First-principles data

| compound | space group | method | result |
|---|---|---|---|
| copper gallium germanide (Cu12Ga3Ge) | P4/mmm | r²SCAN | elastic shear modulus 48.9 GPa; Young modulus 132 GPa; Poisson's ratio ν 0.35; crystal density 8.89 g/cm³; K 147 GPa; universal anisotropy index (5G_V/GR + KV/KR − 6) 1.8 |
| scandium gallium rhodium oxide (ScGa2RhO6) | P2_1/m | r²SCAN | elastic shear modulus 70 GPa; Young modulus 186 GPa |
| C16H12CoO6 | P2_1/c | r2SCAN+rVV10 | elastic shear modulus 13.3 GPa; Young modulus 34.6 GPa; Poisson's ratio ν 0.30; crystal density 1.81 g/cm³; K 14.9 GPa; universal anisotropy index (5G_V/GR + KV/KR − 6) 7.9 |
| strontium gallium germanide (Sr8Ga2Ge) | C2/m | r²SCAN | elastic shear modulus 12.3 GPa; Young modulus 30.6 GPa; Poisson's ratio ν 0.24; crystal density 3.64 g/cm³; K 18.7 GPa; universal anisotropy index (5G_V/GR + KV/KR − 6) 1.5 |